Computed values

[r2SCAN+rVV10] PbS(111)/Li3P(0001) interface: work of separation = 0.938 J/m², shortest distance across = 2.38 Å, interface dipole = 0.822 eV
[r²SCAN] Ta5NbC4 (space group C2/m): net moment = 0.0 μB/atom
[r²SCAN] orthorhombic AuBTi (space group No. 63): electrons per atom (filled shells, Ti 3d) = 2.9, band centre from the Fermi level (filled shells, Ti 3d) = -2.50 eV, electrons per atom (filled shells, Au 5d) = 9.6, band centre from the Fermi level (filled shells, Au 5d) = -5.19 eV, electrons per atom (filled shells, B 2p) = 2.7, band centre from the Fermi level (filled shells, B 2p) = -4.49 eV
[r2SCAN+rVV10] monoclinic scandium(III) telluride (space group No. 12): rms displacement along one axis at 0 K (Sc) = 0.050 Å, rms displacement along one axis at 0 K (Te) = 0.039 Å
[r²SCAN] monoclinic Ca3Li4Mn2N6 (space group No. 12): energy above hull = 35 meV/atom, cohesive energy = 4.02 eV/atom, density = 3.33 g/cm³
[vdW-DF3-opt2] cubic BiIrTi (space group No. 216): lowest optical phonon at the zone centre (negative if imaginary) = 162.7 cm⁻¹
[r2SCAN with HSE06 band edges] tilasite (AsCaFMgO4), vacant Ca site: zero phonon line (electron capture at charge -1) = 3.99 eV, relaxation energy (electron capture at charge -1) = 1.61 eV, mean phonon energy (electron capture at charge -1) = 59 meV, lower bound on the Huang Rhys factor (electron capture at charge -1) = 27.0, classical barrier to nonradiative capture (electron capture at charge -1) = 0.89 eV, emission peak if radiative (electron capture at charge -1) = 2.39 eV
[r²SCAN] orthorhombic LaNiSi2 (space group No. 65): states at the Fermi level = 0.47 per eV per atom